| Compound | Symmetry | System | Functional | Remark | Result | measured |
|---|---|---|---|---|---|---|
| Co2Ni2GeSi3 | Fmm2 | - | HISS | - | density of electronic states g(E) within roughly 0.2 eV on either side of the Fermi level 0.132 states/eV per atom; spin polarization near the Fermi level 49.63 %; largest local magnetic moment (spin contribution) 1.220 μ_B | - |
| Mg2Zn2Ga7 | C2/m | - | r2SCAN meta-GGA | - | real dielectric function ε1(633 nm) -37; imaginary part of the dielectric constant at a wavelength of 633 nm 32 | - |
| Hf5TaFe6 | Cmmm | - | r2SCAN meta-GGA | - | principal EFG component Vzz at the Ta site 3.35 ×10²¹ V/m²; ηQ(Ta) 0.50; Ta NQCC (absolute value) 257 MHz; position of the highest-frequency peak in the tantalum NQR spectrum 53.6 MHz | - |
| 2D heterostructure WSeS/PtSTe | - | - | HSE06 with r²SCAN's spin-orbit shift | - | computed energy gap of PtSTe 1.230 eV; computed energy gap of WSeS 1.904 eV | - |
| BaPdO3 | P63mc | - | r2SCAN meta-GGA | - | stiffness matrix element C11 125 GPa; stiffness matrix element C12 43.8 GPa; stiffness matrix element C13 25.3 GPa; stiffness matrix element C33 196 GPa; stiffness matrix element C44 9.2 GPa | - |
| CeCuTeS | P21/c | - | r2SCAN meta-GGA | - | VBM offset between the two spin channels 0.22 eV; energy of the other spin channel's band edge above the conduction band minimum 0.14 eV | - |
| In–O glass (40 at.% In and 60 at.% O) | - | Mo_In defect, site-to-site average | HSE06 hybrid DFT | this method missed its lab check; a learned potential made the glass | ε_vert(+2→+3) − E_VBM 0.83 eV; unrelaxed charge transition level, energy below E_CBM, +2 → +3 in the +2 geometry 1.29 eV; ε_vert(+1→+2) − E_VBM 1.57 eV; unrelaxed charge transition level, energy below E_CBM, +1 → +2 in the +1 geometry 0.53 eV | - |
| ScPdAu4 | C2/m | - | r2SCAN meta-GGA | - | heat of formation -0.51 eV/atom | - |
| C4H5N3O5 | Cmc21 | - | r²SCAN+rVV10 | - | average partial charge on carbon by Bader partitioning 1.43 e; average partial charge on hydrogen by Bader partitioning 0.60 e; average partial charge on oxygen by Bader partitioning -1.13 e; average partial charge on nitrogen by Bader partitioning -1.03 e | - |
| Rb2MgUTe4 | P2/m | - | r²SCAN+rVV10 | - | current spin polarization 100 % | - |
| cubic Co2MnSi(111)/rhombohedral Bi2Te3(0001) | - | - | r²SCAN+rVV10 | - | shortest film–substrate distance 2.60 Å | - |
| pyrope garnet Mg3Al2Si3O12 | - | V_Si defect | r²SCAN with HSE06 band edges | further charges may be stable | (4-/3-) level relative to the valence band maximum 4.20 eV; (4-/3-) level's depth below the conduction band minimum 2.85 eV | - |
| double perovskite Ca2GaTaO6 | - | - | r2SCAN meta-GGA | - | stiffness matrix element C44 119 GPa; stiffness matrix element C55 103 GPa; stiffness matrix element C66 85.5 GPa; stiffness matrix element C15 5.2 GPa; stiffness matrix element C25 2.3 GPa; stiffness matrix element C35 -3.0 GPa | - |
| Sc3Te2S2 | C2/m | - | r²SCAN+rVV10 | - | heat of formation -1.81 eV/atom | - |
| BaTi2O5 (barium dititanate) | Pnma | V_Ti^{0} defect, Wyckoff position 4c at (0.27, 0.25, 0.9), Ti-rich limit | r2SCAN meta-GGA | - | E_form 13.63 eV | - |
| Cs3Sn2Br7 | I4/mmm | - | r²SCAN+rVV10 | - | shear modulus μ 7.3 GPa; Young's modulus E 19.3 GPa; ν 0.33; D_calc 4.08 g/cc; bulk modulus B 18.7 GPa; elastic anisotropy (universal index) 4.2 | - |
| Cu(001) in contact with Mo2N(101) (anti-anatase type) | - | - | r²SCAN+rVV10 | - | work of separation (WoS) 2.90 J m⁻²; adhesion work (no more than twice the surface energy of the metal) 2.90 J m⁻²; wetting angle 64.0 deg; vertical distance across the interface 1.67 Å | - |
| Al(HPO4)(H2PO4)·4H2O | P21 | - | r²SCAN+rVV10 | - | effective mass of electrons 0.50 m_e | - |
| LaBiOSe2 | P4/nmm | electrons in the conduction band | HSE06 + SOC | - | S (600 K, doping 1e+18 cm⁻³) -272 μV/K; S (600 K, doping 1e+19 cm⁻³) -306 μV/K; S (600 K, doping 1e+20 cm⁻³) -123 μV/K | - |
| Ge3As2Te6 | R-3m | - | r²SCAN+rVV10 | - | hull distance 33 meV per atom; atomization energy per atom 3.04 eV/atom; D_calc 6.31 g/cc; SOC-corrected formation energy -0.002 eV/atom | density 6.29 g/cm³ (trigonal, X-ray density) |
| tetragonal CdZnTe2(112) [zincblende (110)]/trigonal MgI2(0001) | - | - | r²SCAN+rVV10 | - | work of interfacial separation 0.16 J m⁻²; shortest film–substrate distance 3.95 Å; interface dipole 0.14 eV | - |
| cubic BaS(100)/sillenite Bi12GeO20(100) heterointerface | - | - | r²SCAN+rVV10 with HSE06 band edges | - | valence band step from Bi12GeO20 to BaS 0.817 eV; conduction band step from Bi12GeO20 to BaS 0.511 eV | - |
| NaLi2MoO4 | I-42m | with the lattice vectors of NaLi2CrO4 | GGA-PBEsol | - | net magnetization 0.12 μ_B/atom | - |
| P21/c HfO2(11-1) on Immm Rb2PtS2(013) | - | - | r²SCAN+rVV10 with HSE06 band edges | - | valence band step from Rb2PtS2 to HfO2 -2.58 eV; conduction band step from Rb2PtS2 to HfO2 0.670 eV | - |